Calculated properties

formula	symmetry	case	functional	result
orthorhombic TaTiMo2	Cmmm	-	PET-OMat-S (machine-learned potential)	lowest optical-branch frequency at the BZ center (negative for an imaginary mode) 74.77 cm-1
rhombohedral Ga7P2As4Sb	R3m	-	PBEsol	lowest optical-branch frequency at the BZ center (negative for an imaginary mode) 31.95 cm-1; average κL at 300 K 19.05 W/(m K); κL (⊥ c, 300 K) 21.77 W/(m K); lattice thermal conductivity κL along c at 300 K 13.62 W/(m K); mean κ_lat of the monoisotopic crystal at T = 300 K 19.43 W/(m K)
Rb2Li4PSb	Pmm2	on the lattice of Cs2Li4PSb	PBEsol	lowest optical-branch frequency at the BZ center (negative for an imaginary mode) 33.43 cm-1
rhombohedral Pb5C2Ge3	R3m	P = 4 GPa	PBEsol	lowest optical-branch frequency at the BZ center (negative for an imaginary mode) 18.35 cm-1
rhombohedral CdGa2Se2	R-3m	-	PET-OMat-S (machine-learned potential)	lowest optical-branch frequency at the BZ center (negative for an imaginary mode) 10.76 cm-1
tetragonal Cs2MgH4	I4/mmm	-	r2SCAN	lowest optical-branch frequency at the BZ center (negative for an imaginary mode) 61.43 cm-1; ε∞ (isotropic average) 3.377; directionally averaged long-wavelength refractive index 1.838; birefringence (ne − no) -0.057
triclinic AlTeSe	P1	keeping the ScTeSe lattice	PBEsol	lowest optical-branch frequency at the BZ center (negative for an imaginary mode) 56.82 cm-1
orthorhombic ordered K0.5Na0.5CuBr2	I222	-	PET-OMat-S (machine-learned potential)	lowest optical-branch frequency at the BZ center (negative for an imaginary mode) 38.35 cm-1
C16 Zr2Ni	I4/mcm	-	HSE06	lowest optical-branch frequency at the BZ center (negative for an imaginary mode) 122.8 cm-1
orthorhombic ordered Al0.75Ga0.25P0.5As0.5	Amm2	ε_[100] = +1.6%, uniaxial	r2SCAN	lowest optical-branch frequency at the BZ center (negative for an imaginary mode) 82.76 cm-1; ε∞ (isotropic average) 8.413; directionally averaged long-wavelength refractive index 2.900
A15 V3Ga	-	sheared by +5.4% between the [110] and [001] axes	PBEsol	lowest optical-branch frequency at the BZ center (negative for an imaginary mode) 94.35 cm-1
LaPtAs	I41md	-1.5% biaxial strain in the (110) plane	PBEsol	lowest optical-branch frequency at the BZ center (negative for an imaginary mode) 34.13 cm-1